Simulation summary

Calculations on Sr on Ag's site in AgInW2O8 (P2/c) with r2SCAN with HSE06 band edges (remark: further charges may be stable) yield a zero-phonon line energy E$_{ZPL}$ for capture of a hole by the defect with charge 0 of 2.80 eV, a Franck–Condon relaxation energy on hole trapping by the 0 charge state of 0.70 eV, a mean energy of the phonons coupled to hole capture by a centre of charge 0 of 72 meV, a lower bound on the HR factor for hole capture at charge 0 of 9.7, a classical nonradiative hole-trapping barrier (defect charge 0 before capture) of 1.58 eV and a peak emission energy E$_{em}$ for hole capture at charge 0 (if radiative) of 2.10 eV. With r2SCAN with HSE06 band edges, we obtain for a substitutional nitrogen impurity at the oxygen site (N$_{\mathrm{O}}$) in W$_2$CuYO$_8$ (#2) (site 2i at 0.46 0.3 0.52) (remark: further charges may be stable) a zero-phonon line for electron capture in charge state 0 of 1.78 eV, a relaxation energy E$_{rel}$ (electron capture, initial charge 0) of 0.42 eV, a mean phonon energy ħω for electron capture at q = 0 of 65 meV, a lower bound on the HR factor for electron capture at charge 0 of 6.5, a classical barrier for electron capture by multiphonon emission at a center of charge 0 of 1.11 eV and a luminescence band maximum for radiative capture of an electron by the defect with charge 0 of 1.36 eV. With r2SCAN+rVV10 with HSE06 band edges, we obtain for Mg$_{\mathrm{W}}$ in 2H-tungsten diselenide (remark: further charges may be stable) a zero-phonon line energy E$_{ZPL}$ for capture of a hole by the defect with charge -2 of 1.07 eV, a Franck–Condon relaxation energy on hole trapping by the -2 charge state of 0.04 eV, a peak emission energy E$_{em}$ for hole capture at charge -2 (if radiative) of 1.03 eV and a full width at half maximum of the emission band at room temperature for hole capture at charge -2 of 0.10 eV. Calculations on interstitial H in β-SeO2 (Pmc21) with r2SCAN+rVV10 with HSE06 band edges (remark: The perfect crystal gains by a distortion that a defect or a carrier set off in another calculation, so it is probably unstable at 0 K, and these numbers are for the undistorted form) yield a zero-phonon line energy E$_{ZPL}$ for capture of a hole by the defect with charge 0 of 3.23 eV, a Franck–Condon relaxation energy on hole trapping by the 0 charge state of 1.66 eV, a mean energy of the phonons coupled to hole capture by a centre of charge 0 of 40 meV, a lower bound on the HR factor for hole capture at charge 0 of 41.2, a classical nonradiative hole-trapping barrier (defect charge 0 before capture) of 0.37 eV and a peak emission energy E$_{em}$ for hole capture at charge 0 (if radiative) of 1.57 eV. Calculations on V$_{\mathrm{Sb}}$ in ordered Ga$_{0.25}$Al$_{0.75}$Sb (P$\bar{4}$3m) with r2SCAN+rVV10 with HSE06 band edges yield a zero-phonon line energy E$_{ZPL}$ for capture of a hole by the defect with charge 0 of 0.58 eV, a Franck–Condon relaxation energy on hole trapping by the 0 charge state of 0.39 eV, a mean energy of the phonons coupled to hole capture by a centre of charge 0 of 17 meV, a lower bound on the HR factor for hole capture at charge 0 of 22.7 and a classical nonradiative hole-trapping barrier (defect charge 0 before capture) of 0.02 eV. With r2SCAN with HSE06 band edges, we obtain for Ti$_{\mathrm{Ca}}$ in Ca$_2$Ti$_3$O$_8$ (C2/m) (remark: further charges may be stable) a zero-phonon line for electron capture in charge state +3 of 3.59 eV, a relaxation energy E$_{rel}$ (electron capture, initial charge +3) of 1.54 eV, a mean phonon energy ħω for electron capture at q = +3 of 68 meV, a lower bound on the HR factor for electron capture at charge +3 of 22.6, a classical barrier for electron capture by multiphonon emission at a center of charge +3 of 0.69 eV and a luminescence band maximum for radiative capture of an electron by the defect with charge +3 of 2.06 eV. With r2SCAN with HSE06 band edges, we obtain for V$_{\mathrm{O}}$ in pseudowollastonite-type strontium metasilicate (8f site at (0.22, 0.41, 0.38)) (remark: further charges may be stable) a zero-phonon line for electron capture in charge state +1 of 3.48 eV, a relaxation energy E$_{rel}$ (electron capture, initial charge +1) of 1.46 eV, a mean phonon energy ħω for electron capture at q = +1 of 69 meV, a lower bound on the HR factor for electron capture at charge +1 of 21.2, a classical barrier for electron capture by multiphonon emission at a center of charge +1 of 0.69 eV and a luminescence band maximum for radiative capture of an electron by the defect with charge +1 of 2.02 eV. With r2SCAN with HSE06 band edges, we obtain for N$_{\mathrm{O}}$ in zinc pyroarsenate (C2/c) (8f site at (0.13, 0.5, 0.77)) a zero-phonon line for electron capture in charge state 0 of 2.35 eV, a relaxation energy E$_{rel}$ (electron capture, initial charge 0) of 0.94 eV, a mean phonon energy ħω for electron capture at q = 0 of 66 meV and a lower bound on the HR factor for electron capture at charge 0 of 14.2.